{"compound": "Sc2NbMo2C4H", "space_group": "R3m", "system": "spin-orbit: if heavy", "method": "linear response in r2SCAN", "electron-phonon coupling strength from r²SCAN with any correction for spin-orbit interaction": 0.76}